- C2 Ta1 V1 [P4/mmm]: DFT-PBEsol cell volume (4 atoms) 40.09 Å³, volume per atom 10.02 Å³
- In1 Ni2 Sc1 [Fm-3m]: DFT-r2SCAN cell volume (16 atoms) 240.8 Å³
- Cd2 S1 Se1 [P4/mmm]: DFT-r2SCAN cell volume 87.05 Å³, number of formula units Z 1
- GeF4 [C2/c]: PET-OMAD-S+D3(BJ) (machine-learned potential) cell volume (Z = 4) 300.1 Å³, volume per atom 15.01 Å³
- S1 Se3 Te2 Ti3 [P3m1]: r2SCAN+D3(BJ) cell volume 208.2 Å³, number of atoms in the cell 9, volume per atom 23.13 Å³
- Al3 Au2 [P-3m1]: DFT-HSE06 cell volume 88.17 Å³, number of formula units Z 1
- Fe1 Rh1 Sb4 [P-1]: DFT-r2SCAN cell volume (12 atoms) 260.3 Å³
- Au1 In1 Se2 [P3m1]: MACE-MPA-0 (machine-learned potential) cell volume 120.2 Å³, number of formula units Z 1